Simulation summary

Compound & Symmetry & System & Theory & Remark & Result \\
\hline
orthorhombic zinc silicon nitride & Pna21, #33 & - & r2SCAN+rVV10 & - & calculated band gap 3.89 eV \\
Sc4NbV3Si4 & I-42m, #121 & - & BEEF-vdW & doubtful: the cell isn't fully relaxed & net magnetic moment 0.17 μB per atom \\
CsLaNb2O7 & P4/mmm & - & r2SCAN & - & electron mass (in the ab plane) 0.38 m_e \\
hexagonal WS2(0001)/cubic Xe(111) heterostructure, lattice match 2 & - & - & r2SCAN+rVV10 with HSE06 band edges & - & valence offset (film less substrate) 2.58 eV; conduction offset (film less substrate) -2.89 eV \\
ScMgCu & P-62m, #189 & - & r2SCAN & - & shear modulus 25.3 GPa; Young's modulus 68.0 GPa; Poisson ratio 0.34; density 3.95 g/cm³; hydrostatic bulk modulus 72.8 GPa; universal anisotropy index 2.4 \\
In2B3P4As & R3m, #160 & - & r2SCAN & - & volume 16.6 Å³ per atom \\
RbKFeCl4 & P21, #4 & - & HSE06 & - & sizes of the largest moments within atomic spheres (Fe) 3.48 μB \\
FeGaIrO6 & P-31c, #163 & temp. 300 K & r2SCAN+U & - & frequency below which heat is carried (50%) 65 cm-1; frequency below which heat is carried (90%) 180 cm-1 \\
EuZn2Ge2 & I4/mmm, #139 & - & r2SCAN & - & absorption of a small sphere in water (400 to 700 nm) 11 μm²/μm³; absorption of a small sphere in water (700 to 1350 nm) 5.6 μm²/μm³ \\
ErCuW2O8 & P2/c, #13 & - & r2SCAN & - & distance to the next valence band 0.17 eV \\
PbFCl-type barium fluoroiodide & - & temp. 300 K & r2SCAN+rVV10 & - & cubic forces at classical thermal displacements percent of harmonic 20; four phonon percent of heat carrying phonons scattering 15; tunnelling percent of conductivity 5 \\
GdBi2O4Cl & P4/mmm, #123 & temp. 300 K & r2SCAN & - & median speed (heat carriers along the worst direction) 0.83 km/s; median lifetime (heat carriers along the worst direction) 22 ps \\
ScVGe & I4/mmm, #139 & - & r2SCAN & - & mean Bader charge (Sc) 1.53 e; mean Bader charge (V) 0.42 e; mean Bader charge (Ge) -1.94 e \\
alpha-Bi2O2(SeO3) & Aem2, #39 & fluorine-for-oxygen substitution, Wyckoff site 4a, (x, y, z) = (0, 0, 0.25), atomic chemical potentials minimizing the defect formation energy & r2SCAN+rVV10 with HSE06 band edges & further charges may be stable & formation energy with Fermi level at valence band top (charge +1) -1.86 eV \\
Ra2SiSe2S2 & P21/m, #11 & - & r2SCAN+rVV10 & - & electrons per atom (filled shells, Si 3p) 2.3; electrons per atom (filled shells, Se 4p) 5.0; band centre from the valence band top (filled shells, Se 4p) -1.33 eV; electrons per atom (filled shells, S 3p) 5.0; band centre from the valence band top (filled shells, S 3p) -1.75 eV \\
ordered Sr0.5Ca0.5Se2 & C2/m, #12 & - & HSE06 & - & density of states within about 0.4 eV of the Fermi level 0.277 states/eV per atom \\